First-principles data

* Co7Ni9 (Pm-3m): r2SCAN electronic DOS at the Fermi energy 1.02 per eV per atom
* COSc4 (Imma): r2SCAN electronic DOS at the Fermi energy 0.68 per eV per atom
* Yb2ZnOsO6 (C2/m): r2SCAN electronic DOS at the Fermi energy 0.97 per eV per atom
* Hf4NbZn3 (P4/mmm): r2SCAN electronic DOS at the Fermi energy 0.81 per eV per atom
* AlMg3 (Imm2): r2SCAN electronic DOS at the Fermi energy 0.39 per eV per atom
* Ca2NiGa2 (C2/m): r2SCAN electronic DOS at the Fermi energy 0.59 per eV per atom
* CCoGaY2 (P4/mmm): r2SCAN electronic DOS at the Fermi energy 0.51 per eV per atom
* Sc4AgAl3 (I4/mmm): r2SCAN electronic DOS at the Fermi energy 0.60 per eV per atom
* CrK2Ni2Se4 (C2/m): r2SCAN electronic DOS at the Fermi energy 0.27 per eV per atom
* MoNi5Zn4 (P4/mmm): r2SCAN electronic DOS at the Fermi energy 0.42 per eV per atom
* PS2Sc3 (P-3m1): r2SCAN electronic DOS at the Fermi energy 0.44 per eV per atom
* Ca2Ge3HfPt4 (P-4m2): r2SCAN electronic DOS at the Fermi energy 0.54 per eV per atom
* Cs2I5Mn (P4/mmm): r²SCAN+U+rVV10 electronic DOS at the Fermi energy 0.34 per eV per atom
* Ba2NiSn6 (P-3m1): r2SCAN electronic DOS at the Fermi energy 0.38 per eV per atom
* Co2MnSe6 (C2/m): r²SCAN+rVV10 electronic DOS at the Fermi energy 0.38 per eV per atom
* Pd3PtY4 (Pm): r2SCAN electronic DOS at the Fermi energy 0.63 per eV per atom
* CuIn3Zr5 (P-62m): r2SCAN electronic DOS at the Fermi energy 0.82 per eV per atom
* Ag3Ca2 (Cmce): r2SCAN electronic DOS at the Fermi energy 0.45 per eV per atom
* SbScTi2 (Cmcm): r2SCAN electronic DOS at the Fermi energy 0.86 per eV per atom
* La3NiSi3 (Imm2): r2SCAN electronic DOS at the Fermi energy 0.63 per eV per atom
* C2InSTi4 (P-6m2): r2SCAN electronic DOS at the Fermi energy 0.26 per eV per atom
* InNdRh (P-62m): r2SCAN electronic DOS at the Fermi energy 0.71 per eV per atom
* TlCeNiSe3 (P21/m): r²SCAN+rVV10 electronic DOS at the Fermi energy 0.73 per eV per atom
* GaPdRuSc (F-43m): r2SCAN electronic DOS at the Fermi energy 0.20 per eV per atom